Simulation summary

theta-tantalum mononitride in No. 187 by PET-MAD-S 1.6 (machine-learned potential) => cell volume 21.47 Å³, number of atoms in the cell 2
osmium diselenide in No. 205 by vdW-DF-cx => cell volume 219.4 Å³, number of formula units Z 4, volume per atom 18.28 Å³
InCuAl2O4 in P-6m2 by MACE-MPA-0 (machine-learned potential) => cell volume (Z = 1) 91.48 Å³
C8H7N3O3 in No. 9 by r²SCAN+rVV10 => cell volume 812.3 Å³, number of formula units Z 4, volume per atom 9.670 Å³